Simulation summary

Task: estimate the MS2 result for trigonal GaPbTlH₆ (P3m1).
Answer: cell volume 121.7 Å³ and number of formula units Z 1

Task: estimate the Stillinger-Weber (force field) result for CdZnSSe (Pmm2).
Answer: cell volume (4 atoms) 95.00 Å³ and volume per atom 23.75 Å³

Task: estimate the GGA-PBEsol result for hexagonal GeTiO₄ (P6₃).
Answer: cell volume (Z = 2) 257.3 Å³ and volume per atom 21.44 Å³

Task: estimate the r²SCAN result for tetragonal PdRhSrGe₂ (P4/nmm).
Answer: cell volume 192.3 Å³ and number of atoms in the cell 10

Task: estimate the r²SCAN result for double perovskite WZnBa₂O₆.
Answer: cell volume 536.8 Å³, number of formula units Z 4 and volume per atom 13.42 Å³

Q: What does SevenNet-0 (machine-learned potential) give for tetragonal AgMg₂EuSi (I4mm)?
A: The cell volume (Z = 2) is 230.3 Å³ and the volume per atom is 23.03 Å³.

Q: What does r²SCAN give for tetragonal SnNb₅Ge₂ (I4/mcm)?
A: The cell volume (Z = 4) is 565.4 Å³.

Task: estimate the MACE-MPA-0 (machine-learned potential) result for tetragonal Cd₂Zn₄NiMn (P4/mmm).
Answer: cell volume (Z = 1) 123.8 Å³ and volume per atom 15.47 Å³

Q: What does r²SCAN give for orthorhombic AlPtTi₂ (Pmmn)?
A: The cell volume is 126.1 Å³, the number of formula units Z is 2 and the volume per atom is 15.76 Å³.

Q: What does rVV10 give for rhombohedral Se (R3̄m)?
A: The cell volume (hexagonal axes) is 160.8 Å³, the number of atoms in the cell is 6 and the volume per atom is 26.81 Å³.

Task: estimate the r2SCAN+rVV10 result for trigonal Hf₂ScPo₃Te₃ (P3̄1m).
Answer: cell volume (Z = 2) 572.8 Å³

Task: estimate the HSE result for cubic NiNb₃ (Pm3̄n).
Answer: cell volume 129.1 Å³ and number of atoms in the cell 8